## Rb₂C₆H in R3̄m
r²SCAN+rVV10, from the optical spectrum results
plasma energy of the free electrons: 3.88 eV

## KCo₂F₆ in P312
r²SCAN+U results
volume: 15.3 Å³ per atom